Crystal	Space group	System	Method	Result	measured
C8H23AgN2O5	P-1, triclinic	-	HSE	calculated direct band gap 5.14 eV; calculated band gap with SOC 5.10 eV	-
Na5Ce2F12	C2/m	-	HSE	calculated direct band gap 0.20 eV	-
Cs<sub>2</sub>EuBr<sub>2</sub>Cl<sub>2</sub>	I4/mmm, tetragonal	-	HSE	calculated direct band gap 3.01 eV	-
AuAsP<sub>2</sub>O<sub>8</sub>	C2/m, monoclinic	-	HSE	calculated direct band gap 3.19 eV; calculated band gap with SOC 2.75 eV; calculated smallest direct gap including spin–orbit coupling (SOC) 2.87 eV	-
BaSn2S5	Pccn	-	r²SCAN	calculated direct band gap 2.08 eV	-
indium sesquitelluride	Imm2, orthorhombic	-	PBE0	calculated direct band gap 1.63 eV	In2Te3 (F-43m): smallest direct gap 1.14 eV (298 K)
C<sub>20</sub>H<sub>22</sub>N<sub>2</sub>NiO<sub>10</sub>S<sub>2</sub>	P-1, triclinic	-	HSE	calculated direct band gap 3.49 eV	-
Ag<sub>8</sub>Se<sub>6</sub>S	Pm-3, cubic	-	HSE	calculated direct band gap 0.80 eV; calculated band gap with SOC 0.80 eV; calculated smallest direct gap including spin–orbit coupling (SOC) 0.80 eV	-
Li<sub>2</sub>In<sub>2</sub>GeSe<sub>6</sub>	Cc, monoclinic	on the r2SCAN+rVV10 structure	an optimally tuned hybrid with spin-orbit coupling	calculated direct band gap 2.62 eV	band gap 2.3 eV
NaAgPuS<sub>3</sub>	P2<sub>1</sub>/m, monoclinic	-	HSE	calculated direct band gap 1.24 eV	-
scheelite strontium tungsten oxide	-	-	GW (G0W0 from r2SCAN)	calculated direct band gap 7.08 eV; QP renormalization factor Z<sub>VBM</sub> 0.77; quasi-particle pole strength at the conduction band bottom 0.82; calculated band gap with SOC 7.03 eV; calculated smallest direct gap including spin–orbit coupling (SOC) 7.03 eV	-
GaGe<sub>2</sub>As	Pmn2<sub>1</sub>, orthorhombic	-	HSE	calculated direct band gap 0.96 eV	-